DFT results

- C13H15N3O2 (space group P2_1/m): r2SCAN+rVV10 shifted to the HSE06 gap calculated absorption edge offset above Eg 1.49 eV, photon energy at which the direct absorption coefficient reaches 10 μm⁻¹ 4.68 eV, linear absorption coefficient (direct transitions, 589 nm) 0.00 per μm, theoretical maximum power conversion efficiency of a 0.5 μm thick solar cell from direct absorption 0.8 %
- InSe3Y (space group R3m): r2SCAN+rVV10 shifted to the HSE06 gap calculated absorption edge offset above Eg 0.17 eV, photon energy at which the direct absorption coefficient reaches 10 μm⁻¹ 2.84 eV, linear absorption coefficient (direct transitions, 589 nm) 3.0 per μm, theoretical maximum power conversion efficiency of a 0.5 μm thick solar cell from direct absorption 26.4 %
- Ba3O12Sn4Sr (space group Pmmm): r2SCAN shifted to the HSE06 gap calculated absorption edge offset above Eg 0.60 eV, photon energy at which the direct absorption coefficient reaches 10 μm⁻¹ 5.47 eV, linear absorption coefficient (direct transitions, 589 nm) 0.00 per μm, theoretical maximum power conversion efficiency of a 0.5 μm thick solar cell from direct absorption 2.1 %
- C17H15ClO2 (space group P21): r2SCAN+rVV10 shifted to the HSE06 gap calculated absorption edge offset above Eg 0.04 eV, photon energy at which the direct absorption coefficient reaches 10 μm⁻¹ 2.79 eV, linear absorption coefficient (direct transitions, 589 nm) 0.00 per μm, theoretical maximum power conversion efficiency of a 0.5 μm thick solar cell from direct absorption 7.4 %
- NSSb (space group P2_1/c): r2SCAN+rVV10 shifted to the HSE06 gap calculated absorption edge offset above Eg 0.41 eV, photon energy at which the direct absorption coefficient reaches 10 μm⁻¹ 2.87 eV, linear absorption coefficient (direct transitions, 589 nm) 0.00 per μm, theoretical maximum power conversion efficiency of a 0.5 μm thick solar cell from direct absorption 11.1 %
- GeNa2Se4Th (space group P2/m): r2SCAN+rVV10 shifted to the HSE06 gap calculated absorption edge offset above Eg 0.78 eV, photon energy at which the direct absorption coefficient reaches 10 μm⁻¹ 3.01 eV, linear absorption coefficient (direct transitions, 589 nm) 0.00 per μm, theoretical maximum power conversion efficiency of a 0.5 μm thick solar cell from direct absorption 7.5 %
- Cl8Co2KRb (space group P-1): r2SCAN+U+rVV10 shifted to the HSE06 gap calculated absorption edge offset above Eg 0.02 eV, photon energy at which the direct absorption coefficient reaches 10 μm⁻¹ 2.90 eV, linear absorption coefficient (direct transitions, 589 nm) 0.00 per μm, theoretical maximum power conversion efficiency of a 0.5 μm thick solar cell from direct absorption 10.9 %
- AgAlLa2Se5 (space group Cmc2_1): r2SCAN+rVV10 shifted to the HSE06 gap calculated absorption edge offset above Eg 0.12 eV, photon energy at which the direct absorption coefficient reaches 10 μm⁻¹ 2.96 eV, linear absorption coefficient (direct transitions, 589 nm) 4.5 per μm, theoretical maximum power conversion efficiency of a 0.5 μm thick solar cell from direct absorption 21.6 %
- O5PdTc (space group P1): r2SCAN+rVV10 shifted to the HSE06 gap calculated absorption edge offset above Eg 0.02 eV, photon energy at which the direct absorption coefficient reaches 10 μm⁻¹ 2.29 eV, linear absorption coefficient (direct transitions, 589 nm) 0.00 per μm, theoretical maximum power conversion efficiency of a 0.5 μm thick solar cell from direct absorption 16.6 %
- BiIn2NiS6 (space group P2_1/m): r2SCAN+rVV10 shifted to the HSE06 gap calculated absorption edge offset above Eg 0.05 eV, photon energy at which the direct absorption coefficient reaches 10 μm⁻¹ 1.31 eV, linear absorption coefficient (direct transitions, 589 nm) 20 per μm, theoretical maximum power conversion efficiency of a 0.5 μm thick solar cell from direct absorption 31.6 %
- CaO6Ru2 (space group Pnma): r2SCAN shifted to the HSE06 gap calculated absorption edge offset above Eg 0.05 eV, photon energy at which the direct absorption coefficient reaches 10 μm⁻¹ 1.91 eV, linear absorption coefficient (direct transitions, 589 nm) 25 per μm, theoretical maximum power conversion efficiency of a 0.5 μm thick solar cell from direct absorption 31.2 %
- ordered In0.75Ga0.25Sb (space group I-42m): r2SCAN+rVV10 shifted to the HSE06 gap calculated absorption edge offset above Eg 0.10 eV, photon energy at which the direct absorption coefficient reaches 10 μm⁻¹ 1.78 eV, linear absorption coefficient (direct transitions, 589 nm) 39 per μm, theoretical maximum power conversion efficiency of a 0.5 μm thick solar cell from direct absorption 10.4 %